First-principles data

At the PBEsol level, orthorhombic Al3 Li12 Sn2 Zn3 (space group Imm2, orthorhombic) shows a volume of the conventional unit cell of 626.4 Å³ and a number of atoms in the cell of 40. At the r²SCAN+U level, monoclinic Mn2 O6 Sc1 Ta1 (space group P21/c, monoclinic) shows a unit cell volume (Z = 2) of 225.8 Å³. At the SevenNet-0 (machine-learned potential) level, hexagonal La5 Pb3 Zn1 (space group P63/mcm, hexagonal) shows a unit cell volume of 585.2 Å³, a number of formula units Z of 2 and a volume per atom of 32.51 Å³. According to PBEsol, rhombohedral Sc2 Te3 (space group R-3, rhombohedral) has a conventional cell volume (hexagonal axes) of 866.8 Å³, a number of formula units Z of 6 and a volume per atom of 28.89 Å³. According to PBEsol+D3, monoclinic Au1 Cl2 H1 Rb4 (space group P2/m, monoclinic) has a volume of the conventional unit cell of 275.3 Å³ and a number of atoms in the cell of 8. At the r²SCAN level, trigonal Mg7 O8 Sr1 (space group P3m1, trigonal) shows a cell volume of 205.7 Å³, a number of atoms in the cell of 16 and a volume per atom of 12.86 Å³. At the PBEsol level, cubic Al1 Mn1 (space group Pm-3m, cubic) shows a volume of the unit cell of 24.76 Å³, a number of formula units Z of 1 and a volume per atom of 12.38 Å³. According to PBEsol, trigonal Cs1 Sc1 Se2 (space group P-3m1, trigonal) has a unit-cell volume of 113.1 Å³ and a number of atoms in the cell of 4. At the BLYP+D3 level, monoclinic Lu2 S7 Si2 (space group C2/m, monoclinic) shows a conventional cell volume (Z = 2) of 531.8 Å³ and a volume per atom of 24.17 Å³. According to r²SCAN, Ti2MoFe (space group Fm-3m) has a unit-cell volume of 234.1 Å³ and a number of atoms in the cell of 16. At the PBEsol level, Fe2Ge4SeTe5 (space group C2/m) shows a unit-cell volume of 544.3 Å³ and a number of formula units Z of 2. At the r²SCAN level, cubic Ge1 Li2 Pd1 (space group Fm-3m, cubic) shows a unit cell volume of 213.4 Å³ and a number of formula units Z of 4. According to r²SCAN+D4, monoclinic LaBiOS2 has a unit cell volume (Z = 2) of 230.0 Å³. At the PET-OMat-S+D3(BJ) (machine-learned potential) level, orthorhombic As1 I1 S1 (space group Pnma, orthorhombic) shows a conventional cell volume of 320.2 Å³, a number of formula units Z of 4 and a volume per atom of 26.69 Å³. According to PBE, hexagonal WC has a conventional cell volume of 21.06 Å³ and a number of atoms in the cell of 2. According to r²SCAN, monoclinic I1 Li2 Na3 O6 (space group C2/m, monoclinic) has a cell volume V (24 atoms) of 279.1 Å³. According to PET-OMat-S (machine-learned potential), rhombohedral Ca1 S1 Se1 Sr1 (space group R3m, rhombohedral) has a conventional cell volume (hexagonal axes) of 326.1 Å³, a number of atoms in the cell of 12 and a volume per atom of 27.17 Å³. At the SevenNet-l3i5 (machine-learned potential) level, hexagonal Ga2 Pd1 Pt1 Sc2 (space group P-6m2, hexagonal) shows a conventional cell volume of 104.8 Å³, a number of atoms in the cell of 6 and a volume per atom of 17.47 Å³. According to r²SCAN+rVV10, C6H9ClN2O2 (space group C2/c) has a unit cell volume (160 atoms) of 1406 Å³. At the HSE12s+SOC level, tetragonal Ge1 La4 O4 Pb3 (space group I4mm, tetragonal) shows a unit-cell volume (24 atoms) of 560.5 Å³ and a volume per atom of 23.35 Å³. According to PBEsol, orthorhombic Hg4 S1 Se1 Te2 (space group Amm2, orthorhombic) has a volume of the unit cell (32 atoms) of 986.7 Å³. At the MACE-MPA-0+D3(BJ) (machine-learned potential) level, monoclinic Na2 Ni1 O3 (space group C2/m, monoclinic) shows a volume of the unit cell of 244.6 Å³, a number of formula units Z of 4 and a volume per atom of 10.19 Å³. According to r²SCAN+U, CaTi2O4-type FeCr2O4 has a unit cell volume (Z = 4) of 268.5 Å³. According to PBE, cubic Ca2 Mo1 O6 Ti1 (space group Fm-3m, cubic) has a volume of the unit cell (40 atoms) of 481.9 Å³. According to HSE06, orthorhombic Ir1 Ni1 W2 (space group Pmmm, orthorhombic) has a unit-cell volume (4 atoms) of 55.84 Å³. According to PBE, tetragonal Ge3 S2 Te1 (space group I4/mmm, tetragonal) has a conventional cell volume (Z = 2) of 273.4 Å³. According to LDA, orthorhombic C3 Nb2 Ta1 (space group Immm, orthorhombic) has a unit cell volume of 129.8 Å³ and a number of atoms in the cell of 12. At the r²SCAN level, trigonal Au2 Zn3 (space group P-3m1, trigonal) shows a unit cell volume (Z = 1) of 85.88 Å³. At the WC level, Zr3Sn3N8 (space group R-3m) shows a volume of the unit cell (hexagonal axes, Z = 3) of 573.5 Å³. According to GFN1-xTB (tight binding), TiNbPd14 (space group Cmmm) has a conventional cell volume (32 atoms) of 496.3 Å³. At the PBEsol level, Hf2Zr2FeNiAs2 (space group Pm) shows a conventional cell volume (Z = 1) of 135.7 Å³ and a volume per atom of 16.96 Å³. At the SevenNet-0+D3(BJ) (machine-learned potential) level, InGaO3 (space group C2/m) shows a unit cell volume of 236.8 Å³, a number of atoms in the cell of 20 and a volume per atom of 11.84 Å³.